First-principles data

BaAgGe3 (I4mm) by DFT (PBEsol) -> lowest optical phonon frequency at Γ (imaginary shown as negative) 80.98 cm-1
ordered AlP0.5As0.5 (R-3m) by GFN1-xTB (tight binding) -> lowest optical phonon frequency at Γ (imaginary shown as negative) 85.30 cm-1
HfCuSiP (P4/nmm) by PET-OMAD-S (machine-learned potential) -> lowest optical phonon frequency at Γ (imaginary shown as negative) 88.13 cm-1
SrV2O6 (C2/m), constrained to the BaV2O6 lattice by DFT (PBEsol) -> lowest optical phonon frequency at Γ (imaginary shown as negative) 86.94 cm-1
C40 VSi2 (P6222), +2.4% uniaxial strain along [11-20] by r2SCAN meta-GGA -> lowest optical phonon frequency at Γ (imaginary shown as negative) 157.6 cm-1
Nb2MoZn (P4/mmm) by r2SCAN meta-GGA -> lowest optical phonon frequency at Γ (imaginary shown as negative) 139.0 cm-1
Sr2FeO2Cl2 (I4/mmm) by SevenNet-l3i5 (machine-learned potential) -> lowest optical phonon frequency at Γ (imaginary shown as negative) 68.68 cm-1
pyrochlore Y2Hf2O7 by DFT (PBEsol) -> lowest optical phonon frequency at Γ (imaginary shown as negative) 46.64 cm-1, average electronic part of the relative permittivity 4.609, long-wavelength index of refraction (isotropic average) 2.147, birefringence (n_e − n_o) 0.000